Q: What does r2SCAN+rVV10 give for Na2ZnSiSe4 [I-4]?
A: The mass per unit volume is 3.78 g/cc and the cohesive energy of the solid is 3.38 eV per atom.

Task: estimate the PBE force theorem, mean field result for beta-CoCsO<sub>2</sub> (transition: Néel).
Answer: MFA Néel temperature from force-theorem J<sub>ij</sub> 841 K